{"formula": "Zr5InBi3", "sg": "P6_3/mcm", "xc": "r2SCAN meta-GGA", "calculated bandgap energy [eV]": 0.00}